Al3Sc4FeO12 [P-6m2, #187] / HSE06 / formation energy from the elements -3.25 eV per atom
WIr [P4/mmm] / PBE / net magnetization 0.00 μ_B/atom
aeschynite-type calcium metatantalate / r2SCAN (remark: without LO-TO splitting) / highest Γ-point phonon frequency 906 cm^-1
ZnTi2B2 [P4/mbm, #127] / r2SCAN / net magnetization 0.00 μ_B/atom
Cu4Zr3Si4 [Immm, #71] / r2SCAN / formation energy from the elements -0.62 eV per atom
Os2Sm3Li11 [P4/mmm, #123] / r2SCAN / average volume per atom 21.9 A^3/atom
LaYIr4 [R-3m] / r2SCAN / shear modulus 79 GPa / modulus of elasticity 209 GPa
Ni4BP [P21/m] / r2SCAN / mass per unit volume 7.86 g/cc / energy relative to the most stable decomposition products 30 meV/atom / cohesive energy per atom 5.09 eV per atom / total DOS at the Fermi energy 0.21 per eV per atom